Simulation summary

[r²SCAN] MnAu7In2Sb2 (space group I4/mmm): energy above hull = 82 meV/atom, cohesive energy = 3.20 eV/atom, states at Fermi level = 0.41 per eV per atom, unenhanced Sommerfeld coefficient = 11.6 mJ/(mol K²), density = 11.85 g/cm³, formation energy with spin-orbit coupling = -0.121 eV/atom
[PBEsol+DMFT] tetragonal Ti4CO (space group No. 109), (110) surface plane, 9.9 Å slab: electronic heat capacity coefficient γ = 18.906 mJ/(mol K²)